Computed values

Crystal & Space group & Theory & Result \\
\hline
AgP$_{2}$Se$_{6}$V & P1 & r2SCAN+rVV10 & conventional cell volume (10 atoms) 234.5 Å³ \\
Ag2HfWO6 & C2 & PET-OMat-S (machine-learned potential) & cell volume (20 atoms) 337.6 Å³; volume per atom 16.88 Å³ \\
Cl$_{5}$K$_{2}$Sc & P4/mmm & DFT-PBEsol & volume of the unit cell 243.3 Å³; number of formula units Z 1 \\
AlBa$_{2}$CuF$_{9}$ & P2$_{1}$ & r2SCAN+U & unit cell volume 363.5 Å³; number of atoms in the cell 26 \\
GeRu & Pnma & PET-OMat-S (machine-learned potential) & unit cell volume 120.2 Å³; number of atoms in the cell 8 \\
GeSn4S5 & R-3m & DFT-r2SCAN & conventional cell volume (hexagonal axes) 705.3 Å³; number of atoms in the cell 30 \\
wurtzite boron phosphide & P6$_{3}$mc & DFT (LDA) & unit cell volume 45.36 Å³; number of atoms in the cell 4; volume per atom 11.34 Å³ \\
Al$_{3}$SiTi$_{2}$ & Pm & MACE-MPA-0 (machine-learned potential) & cell volume V 92.36 Å³; number of atoms in the cell 6 \\
NaAgS & C2/m & r2SCAN+rVV10 & volume of the conventional unit cell 740.5 Å³; number of atoms in the cell 36 \\
As$_{8}$Be$_{2}$Cd$_{2}$PbSn$_{3}$ & C2 & DFT-PBEsol & volume of the unit cell (32 atoms) 803.9 Å³ \\
Co2Ni2GeSi3 & Fmm2 & DFT-PBEsol & cell volume V 366.6 Å³; number of formula units Z 4 \\
antifluorite magnesium plumbide & - & r2SCAN+rVV10 & volume of the unit cell 315.4 Å³; number of formula units Z 4 \\
AgZr & P$\bar{3}$m1 & TM & conventional cell volume 79.03 Å³; number of atoms in the cell 4; volume per atom 19.76 Å³ \\
Ag$_{2}$GeSc & P4/mmm & MS0 & cell volume 71.62 Å³; number of atoms in the cell 4; volume per atom 17.90 Å³ \\
NbRh$_{3}$Ti$_{2}$ & P4/mmm & DFT-r2SCAN & volume of the unit cell 90.18 Å³; number of formula units Z 1 \\
As$_{2}$MgTl$_{2}$ & R$\bar{3}$m & DFT-r2SCAN & volume of the conventional unit cell (hexagonal axes, 15 atoms) 397.9 Å³ \\
InPd$_{8}$ & I4/mmm & DFT-PBE & volume of the unit cell (Z = 2) 284.0 Å³ \\
S$_{2}$Sc$_{6}$Se$_{3}$Si & C2/m & DFT-r2SCAN & conventional cell volume 469.4 Å³; number of atoms in the cell 24 \\
GaInPSb & P3m1 & PET-OMat-S (machine-learned potential) & unit-cell volume (4 atoms) 113.7 Å³; volume per atom 28.42 Å³ \\
Zr10NiSnSb4 & I422 & DFT-r2SCAN & volume of the unit cell (32 atoms) 689.9 Å³ \\
HIK$_{2}$S & P2$_{1}$/m & MACE-MPA-0+D3(BJ) (machine-learned potential) & unit-cell volume 295.6 Å³; number of formula units Z 2 \\
NbSTa & P4/nmm & vdW-DF-cx & conventional cell volume (6 atoms) 99.12 Å³ \\
Ag$_{3}$Cu & P4/mmm & DFT-r2SCAN & unit cell volume (Z = 1) 63.49 Å³ \\
BrGe$_{4}$IP$_{2}$ & Cm & DFT-PBEsol & unit-cell volume 360.4 Å³; number of atoms in the cell 16 \\